DFT results

Q: What does r2SCAN+U give for CuHgPdO4 (Imma, No. 74)?
A: The energy above hull is 5 meV/atom, the density is 8.38 g/cm³ and the formation energy with spin-orbit coupling is -0.624 eV/atom.

Q: What does HSE06 give for a sheet of NbMo2Se4Te2?
A: The density of states within about 0.4 eV of the Fermi level is 0.305 states/eV per atom.

Q: What does r²SCAN give for Mg4Zr5 (I4/mmm, No. 139)?
A: The bulk modulus is 66 GPa.

Q: What does HSE06 + spin-orbit coupling give for free carriers (electrons) in BaBi2Se4 (Cmcm, No. 63)?
A: The Seebeck coefficient at 600 K (doping 1e+18 per cm³) is -290 μV/K, the Seebeck coefficient at 600 K (doping 1e+19 per cm³) is -179 μV/K and the Seebeck coefficient at 600 K (doping 1e+20 per cm³) is -71 μV/K.

Q: What does r2SCAN+U give for SrNi3(CO3)4 (R32, No. 155)?
A: The rms displacement along one axis at 0 K (Sr) is 0.042 Å, the rms displacement along one axis at 0 K (Ni) is 0.041 Å, the rms displacement along one axis at 0 K (C) is 0.050 Å and the rms displacement along one axis at 0 K (O) is 0.060 Å.

Task: estimate the HSE06 result for Rh2ZnAuBi8 (I4/mmm).
Answer: density of states within about 0.4 eV of the Fermi level 0.287 states/eV per atom

Q: What does r2SCAN+rVV10 give for C26H18N6O12 (P-1, No. 2)?
A: The energy above hull is 427 meV/atom, the cohesive energy is 5.10 eV/atom and the density is 1.68 g/cm³.

Q: What does r2SCAN+rVV10 give for K2NpS3 (C2/m, No. 12)?
A: The mean Bader basin volume (K) is 21.0 Å³, the mean Bader basin volume (Np) is 19.6 Å³ and the mean Bader basin volume (S) is 33.9 Å³.

Q: What does r²SCAN give for a chemically disordered alloy of BaSi0.625Ge0.375O3 (P212121, No. 19)?
A: The mixing energy is 3.0 meV/atom, the interaction parameter is 0.064 eV per shared site, the density is 4.64 g/cm³ and the volume above Vegard's law is 0.1 %.

Task: estimate the r2SCAN+rVV10 shifted to the HSE06 gap result for Na2HgGeBr6 (R3).
Answer: refractive index at long wavelengths 1.98, electronic permittivity 3.92, refractive index at 589 nm 2.07, birefringence at long wavelengths 0.164, birefringence at 589 nm 0.192 and Abbe number 13

Q: What does r²SCAN give for iron diboride (Pmmn, No. 59)?
A: The elastic constant (C11) is 402 GPa, the elastic constant (C12) is 221 GPa, the elastic constant (C13) is 122 GPa, the elastic constant (C22) is 505 GPa, the elastic constant (C23) is 91.9 GPa and the elastic constant (C33) is 749 GPa.

Task: estimate the r²SCAN result for CoAu3Al6 (P3m1, No. 156).
Answer: energy of formation -0.41 eV/atom

Experiment gives Mn2B (I4/mcm) a formation enthalpy of -91.6 kJ/mol, or -0.316 eV/atom (tetragonal, 298 K).
Task: estimate the BEEF-vdW, with its ensemble's spread result for tetragonal Mn2B (I4/mcm).
Answer: energy of formation -0.39 eV/atom

Q: What does r2SCAN+U+rVV10 give for PbMn3I8 (R-3m, No. 166)?
A: The largest spin moment within a sphere is 4.65 μB.

Task: estimate the r2SCAN+rVV10 result for Ca3Sb2 (P-3m1).
Answer: distance to the next valence band 0.89 eV

Q: What does HSE06 give for HoYCr2O8 (F222, No. 22) (remark: 4f moments left out)?
A: The sizes of the largest moments within atomic spheres (Cr) is 0.79 μB.

Task: estimate the rev-vdW-DF2 result for YGaSe3 (P3m1, No. 156) (in the YInSe3 lattice) (remark: doubtful: the gap is so narrow that the bands may be crossed or inverted).
Answer: calculated band gap 0.02 eV

Q: What does r2SCAN+U give for YMnCrO5 (P21/c, No. 14)?
A: The electrons per atom (filled shells, O 2p) is 4.9 and the band centre from the valence band top (filled shells, O 2p) is -3.55 eV.

Q: What does HSE06 give for La2Ga4O9 (Pbam)?
A: The calculated least direct gap is 4.53 eV and the calculated band gap with spin-orbit coupling is 4.51 eV.

Task: estimate the r²SCAN result for Y5Nb2O12 (C2/m).
Answer: elastic constant (C46) 8.1 GPa

Q: What does HSE06 give for BaYCuSe3 (P21/m, No. 11)?
A: The calculated band gap is 1.48 eV.

Q: What does r²SCAN give for CuTaNbTe4 (Pm)?
A: The field gradient Vzz (Cu) is -1.39 ×10²¹ V/m², the field gradient's asymmetry (Cu) is 0.14, the quadrupole coupling size (Cu) is 7.41 MHz, the highest NQR line (Cu) is 3.72 MHz, the field gradient Vzz (Ta) is 7.79 ×10²¹ V/m² and the field gradient's asymmetry (Ta) is 0.55.

Task: estimate the PBEsol result for TiNb2MoO6 (R3, No. 146).
Answer: density of states within about 0.2 eV of the Fermi level 0.411 states/eV per atom, spin polarisation near the Fermi level 8.24 % and largest spin moment on one atom 0.699 μB

Q: What does r²SCAN give for CrRhAl2 (Fm-3m, No. 225)?
A: The plasma frequency is 4.02 eV, the rms Fermi velocity is 5.30 ×10⁵ m/s, the resistivity times mean free path is 20.1 ×10⁻¹⁶ Ω m² and the spin polarisation of current is 26 %.